With r²SCAN, we obtain for CaLa3Ru (Pmmm) a bare plasma frequency ωpl of 2.76 eV, a Fermi-surface rms average of vF of 3.08 ×10⁵ m/s, a product of electrical resistivity ρ and carrier mean free path λ of 22.1 ×10⁻¹⁶ Ω m², a lowest plasma frequency ωp of 2.52 eV, a plasma frequency along the direction where it is highest of 3.11 eV and a resistivity–mean free path product along the best axis of 18.2 ×10⁻¹⁶ Ω m².
With r²SCAN, we obtain for Ca2Ni3PtGe4 (P-4m2) a bare plasma frequency ωpl of 4.50 eV, a Fermi-surface rms average of vF of 5.57 ×10⁵ m/s, a product of electrical resistivity ρ and carrier mean free path λ of 14.2 ×10⁻¹⁶ Ω m², a lowest plasma frequency ωp of 2.58 eV, a plasma frequency along the direction where it is highest of 5.20 eV and a resistivity–mean free path product along the best axis of 10.5 ×10⁻¹⁶ Ω m².
Calculations on La4CoRh (C2/m) with r²SCAN yield a bare plasma frequency ωpl of 3.32 eV, a product of electrical resistivity ρ and carrier mean free path λ of 17.7 ×10⁻¹⁶ Ω m², a lowest plasma frequency ωp of 2.80 eV, a plasma frequency along the direction where it is highest of 3.64 eV, a resistivity–mean free path product along the best axis of 15.0 ×10⁻¹⁶ Ω m² and a worst-axis resistivity scaling figure of merit ρ0 × λ of 24.4 ×10⁻¹⁶ Ω m².
Calculations on Mn2Si (P63/mmc) with r²SCAN yield a bare plasma frequency ωpl of 4.29 eV, a Fermi-surface rms average of vF of 5.12 ×10⁵ m/s, a product of electrical resistivity ρ and carrier mean free path λ of 15.1 ×10⁻¹⁶ Ω m², a lowest plasma frequency ωp of 3.91 eV, a plasma frequency along the direction where it is highest of 4.47 eV and a resistivity–mean free path product along the best axis of 14.7 ×10⁻¹⁶ Ω m².
Calculations on Co8Pd (I4/mmm) with r²SCAN yield a bare plasma frequency ωpl of 6.70 eV, a Fermi-surface rms average of vF of 5.40 ×10⁵ m/s, a product of electrical resistivity ρ and carrier mean free path λ of 7.72 ×10⁻¹⁶ Ω m², a lowest plasma frequency ωp of 6.66 eV, a plasma frequency along the direction where it is highest of 6.72 eV and a resistivity–mean free path product along the best axis of 6.77 ×10⁻¹⁶ Ω m².
With r²SCAN, we obtain for CuAu4Ga2 (R-3m) a bare plasma frequency ωpl of 7.31 eV, a Fermi-surface rms average of vF of 10.8 ×10⁵ m/s, a product of electrical resistivity ρ and carrier mean free path λ of 10.5 ×10⁻¹⁶ Ω m², a lowest plasma frequency ωp of 6.05 eV, a plasma frequency along the direction where it is highest of 7.86 eV and a resistivity–mean free path product along the best axis of 9.38 ×10⁻¹⁶ Ω m².
With r²SCAN, we obtain for Co3CrN4 (I-42m) a bare plasma frequency ωpl of 1.93 eV, a Fermi-surface rms average of vF of 2.29 ×10⁵ m/s, a product of electrical resistivity ρ and carrier mean free path λ of 34.0 ×10⁻¹⁶ Ω m², a lowest plasma frequency ωp of 1.75 eV, a plasma frequency along the direction where it is highest of 2.02 eV and a resistivity–mean free path product along the best axis of 31.4 ×10⁻¹⁶ Ω m².
Calculations on NiGe (P4/nmm) with r²SCAN yield a bare plasma frequency ωpl of 5.42 eV, a Fermi-surface rms average of vF of 7.14 ×10⁵ m/s, a product of electrical resistivity ρ and carrier mean free path λ of 13.2 ×10⁻¹⁶ Ω m², a lowest plasma frequency ωp of 5.29 eV, a plasma frequency along the direction where it is highest of 5.66 eV and a resistivity–mean free path product along the best axis of 11.2 ×10⁻¹⁶ Ω m².
Calculations on Zr4Ru3Pd (Pmmm) with r²SCAN yield a bare plasma frequency ωpl of 4.64 eV, a Fermi-surface rms average of vF of 4.82 ×10⁵ m/s, a product of electrical resistivity ρ and carrier mean free path λ of 11.8 ×10⁻¹⁶ Ω m², a lowest plasma frequency ωp of 4.06 eV, a plasma frequency along the direction where it is highest of 5.12 eV and a resistivity–mean free path product along the best axis of 9.82 ×10⁻¹⁶ Ω m².
With r²SCAN, we obtain for Sr2Au3In4Bi (P-4m2) a bare plasma frequency ωpl of 3.94 eV, a Fermi-surface rms average of vF of 7.14 ×10⁵ m/s, a product of electrical resistivity ρ and carrier mean free path λ of 23.7 ×10⁻¹⁶ Ω m², a lowest plasma frequency ωp of 2.67 eV, a plasma frequency along the direction where it is highest of 4.44 eV and a resistivity–mean free path product along the best axis of 18.9 ×10⁻¹⁶ Ω m².
With r²SCAN, we obtain for V12IrGa3 (Pmmm) a bare plasma frequency ωpl of 1.99 eV, a Fermi-surface rms average of vF of 1.36 ×10⁵ m/s, a product of electrical resistivity ρ and carrier mean free path λ of 18.6 ×10⁻¹⁶ Ω m², a lowest plasma frequency ωp of 1.93 eV, a plasma frequency along the direction where it is highest of 2.02 eV and a resistivity–mean free path product along the best axis of 18.4 ×10⁻¹⁶ Ω m².
With r²SCAN, we obtain for W2RhPt2 (C2/m) a bare plasma frequency ωpl of 5.44 eV, a Fermi-surface rms average of vF of 4.95 ×10⁵ m/s, a product of electrical resistivity ρ and carrier mean free path λ of 8.93 ×10⁻¹⁶ Ω m², a lowest plasma frequency ωp of 3.89 eV, a plasma frequency along the direction where it is highest of 6.76 eV and a resistivity–mean free path product along the best axis of 5.79 ×10⁻¹⁶ Ω m².
With r²SCAN, we obtain for VFe11Si4 (R-3m) a bare plasma frequency ωpl of 2.67 eV, a Fermi-surface rms average of vF of 2.29 ×10⁵ m/s, a product of electrical resistivity ρ and carrier mean free path λ of 17.6 ×10⁻¹⁶ Ω m², a lowest plasma frequency ωp of 0.98 eV, a plasma frequency along the direction where it is highest of 3.20 eV and a resistivity–mean free path product along the best axis of 12.5 ×10⁻¹⁶ Ω m².
With r²SCAN, we obtain for CaScPt2Zn (I-4m2) a bare plasma frequency ωpl of 4.13 eV, a Fermi-surface rms average of vF of 5.70 ×10⁵ m/s, a product of electrical resistivity ρ and carrier mean free path λ of 17.7 ×10⁻¹⁶ Ω m², a lowest plasma frequency ωp of 3.79 eV, a plasma frequency along the direction where it is highest of 4.73 eV and a resistivity–mean free path product along the best axis of 13.7 ×10⁻¹⁶ Ω m².
With r²SCAN, we obtain for Zr8CuAl2 (P4/mmm) a bare plasma frequency ωpl of 2.64 eV, a Fermi-surface rms average of vF of 2.87 ×10⁵ m/s, a product of electrical resistivity ρ and carrier mean free path λ of 21.5 ×10⁻¹⁶ Ω m², a lowest plasma frequency ωp of 2.16 eV, a plasma frequency along the direction where it is highest of 2.85 eV and a resistivity–mean free path product along the best axis of 18.6 ×10⁻¹⁶ Ω m².
Calculations on Ni2AuGa2 (P4/mbm) with r²SCAN yield a bare plasma frequency ωpl of 4.60 eV, a Fermi-surface rms average of vF of 5.20 ×10⁵ m/s, a product of electrical resistivity ρ and carrier mean free path λ of 13.3 ×10⁻¹⁶ Ω m², a lowest plasma frequency ωp of 4.17 eV, a plasma frequency along the direction where it is highest of 5.36 eV and a resistivity–mean free path product along the best axis of 9.21 ×10⁻¹⁶ Ω m².
Calculations on Ca3CuAg2 (Pnma) with r²SCAN yield a bare plasma frequency ωpl of 2.54 eV, a Fermi-surface rms average of vF of 4.19 ×10⁵ m/s, a product of electrical resistivity ρ and carrier mean free path λ of 34.9 ×10⁻¹⁶ Ω m², a lowest plasma frequency ωp of 1.76 eV, a plasma frequency along the direction where it is highest of 3.55 eV and a resistivity–mean free path product along the best axis of 19.6 ×10⁻¹⁶ Ω m².
Calculations on Sr4AgIn3 (P4/mmm) with r²SCAN yield a bare plasma frequency ωpl of 4.67 eV, a Fermi-surface rms average of vF of 7.04 ×10⁵ m/s, a product of electrical resistivity ρ and carrier mean free path λ of 17.3 ×10⁻¹⁶ Ω m², a lowest plasma frequency ωp of 3.91 eV, a plasma frequency along the direction where it is highest of 5.00 eV and a resistivity–mean free path product along the best axis of 15.5 ×10⁻¹⁶ Ω m².
Calculations on Hf5P2Te4 (R-3m) with r2SCAN+rVV10 yield a bare plasma frequency ωpl of 2.11 eV, a Fermi-surface rms average of vF of 3.88 ×10⁵ m/s, a product of electrical resistivity ρ and carrier mean free path λ of 52.4 ×10⁻¹⁶ Ω m², a lowest plasma frequency ωp of 0.91 eV, a plasma frequency along the direction where it is highest of 2.50 eV and a resistivity–mean free path product along the best axis of 38.0 ×10⁻¹⁶ Ω m².
With r²SCAN, we obtain for Ca2Cu5Zn12 (R-3m) a bare plasma frequency ωpl of 4.65 eV, a Fermi-surface rms average of vF of 6.33 ×10⁵ m/s, a product of electrical resistivity ρ and carrier mean free path λ of 15.7 ×10⁻¹⁶ Ω m², a lowest plasma frequency ωp of 4.64 eV, a plasma frequency along the direction where it is highest of 4.66 eV and a resistivity–mean free path product along the best axis of 15.3 ×10⁻¹⁶ Ω m².
With r²SCAN, we obtain for Ba3AlSn3 (C2/m) a bare plasma frequency ωpl of 1.13 eV, a Fermi-surface rms average of vF of 2.61 ×10⁵ m/s, a product of electrical resistivity ρ and carrier mean free path λ of 113 ×10⁻¹⁶ Ω m², a lowest plasma frequency ωp of 0.67 eV, a plasma frequency along the direction where it is highest of 1.59 eV and a resistivity–mean free path product along the best axis of 64.1 ×10⁻¹⁶ Ω m².
Calculations on FePd5 (P-62m) with r²SCAN yield a bare plasma frequency ωpl of 4.86 eV, a Fermi-surface rms average of vF of 4.48 ×10⁵ m/s, a product of electrical resistivity ρ and carrier mean free path λ of 12.7 ×10⁻¹⁶ Ω m², a lowest plasma frequency ωp of 4.54 eV, a plasma frequency along the direction where it is highest of 5.02 eV and a resistivity–mean free path product along the best axis of 11.9 ×10⁻¹⁶ Ω m².
With r²SCAN, we obtain for Zr6Rh7Al16 (Fm-3m) a bare plasma frequency ωpl of 1.67 eV, a Fermi-surface rms average of vF of 1.88 ×10⁵ m/s, a product of electrical resistivity ρ and carrier mean free path λ of 37.7 ×10⁻¹⁶ Ω m² and a transport spin polarization Pt of -38 %.
Calculations on NbRh2Al3 (P4/mmm) with r²SCAN yield a bare plasma frequency ωpl of 4.33 eV, a Fermi-surface rms average of vF of 5.06 ×10⁵ m/s, a product of electrical resistivity ρ and carrier mean free path λ of 15.2 ×10⁻¹⁶ Ω m², a lowest plasma frequency ωp of 4.02 eV, a plasma frequency along the direction where it is highest of 4.48 eV and a resistivity–mean free path product along the best axis of 13.8 ×10⁻¹⁶ Ω m².